amorphous SiLaAlOxNy (Si:La:Al = 60:24:16, O:N = 41:59) by r2SCAN+rVV10 (remark: a learned potential made the glass) → electronic dielectric constant 4.01, static dielectric constant 13.4